crystal & theory & result \\
\hline
trigonal SiO$_{2}$ (10$\bar{1}$0) grown on AlN (11$\bar{2}$0) & r2SCAN+rVV10 & shortest distance across the interface 1.74 Å \\
NiSb (0001) grown on TlInS$_{2}$ (0001) & r2SCAN+rVV10 & shortest distance across the interface 2.24 Å; dipole-induced potential shift at the interface 1.29 eV \\
P-31c Ti3O(10-10) on Pna21 ZnSiN2(100) & r2SCAN+rVV10 & shortest distance across the interface 1.70 Å; dipole-induced potential shift at the interface -0.579 eV \\
TiSi$_{2}$ (021) [Cmcm] grown on HfS$_{2}$ (0001) & r2SCAN+rVV10 & shortest distance across the interface 2.68 Å; dipole-induced potential shift at the interface -0.37 eV \\
WN (10$\bar{1}$0) grown on SrBi$_{2}$O$_{4}$ (100) & r2SCAN+rVV10 & shortest distance across the interface 3.20 Å; dipole-induced potential shift at the interface 1.07 eV \\
I4/mmm Gd2BiO2(001) on F-43m ZnS(100) & r2SCAN+rVV10 & shortest distance across the interface 2.96 Å; dipole-induced potential shift at the interface -1.73 eV \\
hexagonal C (0001) grown on Ba$_{2}$PbO$_{4}$ (001) & r2SCAN+rVV10 & shortest distance across the interface 3.06 Å; dipole-induced potential shift at the interface 0.414 eV \\
Fm-3m Co(100) on R-3m B6O(01-12) & r2SCAN+rVV10 & shortest distance across the interface 1.98 Å; dipole-induced potential shift at the interface -0.27 eV \\
P4/mmm TiAl(001) on P-3m1 Ge2As2Te5(0001) & r2SCAN+rVV10 & shortest distance across the interface 2.65 Å; dipole-induced potential shift at the interface 0.291 eV \\
Cu (111) grown on In$_{2}$Ge$_{2}$O$_{7}$ (010) & r2SCAN+rVV10 & shortest distance across the interface 2.03 Å; dipole-induced potential shift at the interface -0.145 eV \\
Pd$_{7}$Se$_{4}$ (110) grown on TiH$_{2}$ (101) & r2SCAN+rVV10 & shortest distance across the interface 1.74 Å \\
Ir (110) grown on GdAlO$_{3}$ (001) & r2SCAN+rVV10 & shortest distance across the interface 1.99 Å; dipole-induced potential shift at the interface 0.130 eV \\
Fm-3m Ag(100) on Fm-3m LiCl(100) & r2SCAN+rVV10 & shortest distance across the interface 3.04 Å; dipole-induced potential shift at the interface 0.612 eV \\
hexagonal Co (0001) grown on PbSe (111) & r2SCAN+rVV10 & shortest distance across the interface 2.70 Å \\
LaH$_{2}$ (110) grown on ZnSiAs$_{2}$ (110) & r2SCAN+rVV10 & shortest distance across the interface 1.79 Å; dipole-induced potential shift at the interface -2.51 eV \\
Fd-3m LaNi2(100) on Pca21 HfO2(100) & r2SCAN+rVV10 & shortest distance across the interface 2.01 Å; dipole-induced potential shift at the interface -1.24 eV \\
CoSi$_{2}$ (110) grown on rhombohedral GeTe (11$\bar{2}$0) & r2SCAN+rVV10 & shortest distance across the interface 2.28 Å; dipole-induced potential shift at the interface 0.33 eV \\
FeCo (110) grown on Ba$_{2}$CaWO$_{6}$ (112) & r2SCAN+rVV10 & shortest distance across the interface 1.87 Å; dipole-induced potential shift at the interface 1.66 eV \\
Hf (10$\bar{1}$1) grown on CuAlS$_{2}$ (101) & r2SCAN+rVV10 & shortest distance across the interface 2.55 Å; dipole-induced potential shift at the interface -0.333 eV \\
Pmmn CuTe(001) on P21/c As2Se3(010) & r2SCAN+rVV10 & shortest distance across the interface 3.45 Å; dipole-induced potential shift at the interface -0.186 eV \\
hexagonal Co (0001) grown on CdF$_{2}$ (111) & r2SCAN+rVV10 & shortest distance across the interface 2.16 Å; dipole-induced potential shift at the interface 0.0602 eV \\
Cr (100) grown on SnSe (010) [Cmcm] & r2SCAN+rVV10 & shortest distance across the interface 2.51 Å; dipole-induced potential shift at the interface -0.34 eV \\
Mo$_{2}$B (101) grown on Ba$_{4}$As$_{2}$O (110) & r2SCAN+rVV10 & shortest distance across the interface 2.03 Å; dipole-induced potential shift at the interface 2.72 eV \\
NbO (100) grown on Li$_{2}$AgSb (100) & r2SCAN+rVV10 & shortest distance across the interface 1.96 Å; dipole-induced potential shift at the interface -0.23 eV \\